| compound | space group | method | remark | result |
|---|---|---|---|---|
| CdAu$_2$Sc | Fm-3m | DFT-r2SCAN | - | unit-cell volume 301.3 Å³; number of atoms in the cell 16; volume per atom 18.83 Å³ |
| WAu8 | I4/mmm | MACE-MPA-0 (machine-learned potential) | doubtful: it relaxed to a cell whose proportions differ from the given one's by over 8% | unit-cell volume (18 atoms) 320.2 Å³; volume per atom 17.79 Å³ |
| SnFe$_2$TlO$_6$ | P1 | r²SCAN+U | - | unit-cell volume 118.1 Å³; number of atoms in the cell 10 |
| Al$_4$Ga$_2$CdLa | P4/mmm | TM | - | unit-cell volume 160.7 Å³; number of formula units Z 1 |
| IrCoSi2 | Pmc21 | DFT-PBE | - | unit-cell volume 103.2 Å³; number of formula units Z 2 |
| ScFeBa$_2$AsO$_3$ | P4/nmm | DFT-r2SCAN | - | unit-cell volume 289.8 Å³; number of atoms in the cell 16; volume per atom 18.11 Å³ |
| BiAcO$_4$ | Cmc2$_1$ | DFT-HSE06 | - | unit-cell volume (24 atoms) 370.6 Å³; volume per atom 15.44 Å³ |
| Mo3VSe8 | Pmm2 | r²SCAN+D3(BJ) | - | unit-cell volume (12 atoms) 243.3 Å³ |
| SnGe2Si | I-42d | DFT-r2SCAN | - | unit-cell volume 394.4 Å³; number of formula units Z 4 |
| InGaAl2N4 | P-42m | vdW-DF-cx | - | unit-cell volume 96.32 Å³; number of formula units Z 1 |
| InIr$_2$Ca$_2$ | Immm | DFT-r2SCAN | - | unit-cell volume (Z = 2) 219.9 Å³; volume per atom 21.99 Å³ |
| rock-salt vanadium nitride | Fm-3m | DFT-PBEsol | - | unit-cell volume (Z = 4) 68.05 Å³ |
| indium nitride (InN) | F-43m | PET-OMat-S+D3(BJ) (machine-learned potential) | - | unit-cell volume (8 atoms) 126.1 Å³ |
| Al$_4$O$_4$I$_3$Br | Cm | SevenNet-0+D3(BJ) (machine-learned potential) | - | unit-cell volume 448.4 Å³; number of atoms in the cell 24 |
| dicobalt phosphide (Co$_2$P) | P4/nmm | DFT-r2SCAN | - | unit-cell volume 64.98 Å³; number of atoms in the cell 6 |
| BiAg$_3$Se$_4$ | P-43m | AM05 | - | unit-cell volume (Z = 1) 227.9 Å³ |
| Ga$_3$Sc$_4$BN$_8$ | Pm | PET-OMat-S (machine-learned potential) | - | unit-cell volume 198.5 Å³; number of atoms in the cell 16 |
| TiPbO$_2$Te | P4/mmm | DFT-r2SCAN | - | unit-cell volume 92.68 Å³; number of atoms in the cell 5 |
| AgAuTe4 | P2/c | optB86b-vdW | - | unit-cell volume (12 atoms) 334.8 Å³; volume per atom 27.90 Å³ |
| Lu$_2$La$_2$N$_3$F$_3$ | Pm | MACE-MPA-0 (machine-learned potential) | - | unit-cell volume (Z = 1) 161.1 Å³ |
| Co$_2$ThAsN | Cmcm | DFT-r2SCAN | - | unit-cell volume (Z = 4) 289.6 Å³ |
| GaAlSe3 | R3c | PET-OMAD-S (machine-learned potential) | - | unit-cell volume (hexagonal axes, 30 atoms) 624.4 Å³ |
| ZrTaSi2 | Pmmm | DFT-PBE | - | unit-cell volume (Z = 1) 67.81 Å³; volume per atom 16.95 Å³ |
| silica (SiO$_2$) | I4$_1$/amd | PET-MAD-S 1.6+D3(BJ) (machine-learned potential) | - | unit-cell volume 101.2 Å³; number of formula units Z 4 |